According to DD-RSH-CAM, Li on Mg's site in MgCdSe2 (P-4m2) (remark: further charges may be stable) has a (-/+) defect level above the top of the valence band of 0.82 eV and a (-/+) defect level below the bottom of the conduction band of 2.38 eV.